Calculated properties

AcN (space group P63mc) / r2SCAN, harmonic / ratio of the lowest phonon gap's upper edge to its lower by r2SCAN (1 if there is no gap) 1.61 / zero-point energy by r2SCAN 41.1 meV per atom / vibrational entropy at 298 K by r2SCAN 64.2 J/(mol K)